Computed values

NaZnCdGaO4 [#82] by LDA (VWN) => computed band gap 1.16 eV
SrNiSi [P21/c] by DFT-HSE06 => computed band gap 0.00 eV
alpha-VTeO4 [P21/c] by r2SCAN+U+rVV10 => computed band gap 2.00 eV
NdSbTe [#129] by r2SCAN+rVV10 (remark: 4f levels left out) => computed band gap 0.00 eV
Ca2Pt4InSn3 [#115] by DFT-r2SCAN => computed band gap 0.00 eV
K3Na6As2P [#71], -1.5% biaxial strain in the (010) plane by r2SCAN-L => computed band gap 1.18 eV
Cd4Cu2S5O [#12], at 5 GPa by PBEsol+DMFT => computed band gap 0.00 eV
double perovskite Sr2YbIrO6 by DFT-HSE06 => computed band gap 0.82 eV
Mn2IrTe6 [P-31m] by DFT-HSE06 => computed band gap 0.00 eV
CaCu2Ag2 [I4/mmm] by HSEsol+SOC => computed band gap 0.00 eV
BaCa2Ag3O6 [#12], on the lattice of BaSr2Ag3O6 by HISS+SOC => computed band gap 0.00 eV
AuBiO2 [#12] by MGGAC => computed band gap 1.16 eV
PbBiS2F [#129] by DFT-HSE06 => computed band gap 1.46 eV
LaPtC2 [#38] by DFT (LDA) => computed band gap 0.00 eV
BeAl2SiN4 [Pc] by an optimally tuned hybrid => computed band gap 7.28 eV
LiAuF6 [R-3] by DFT-HSE06 => computed band gap 4.28 eV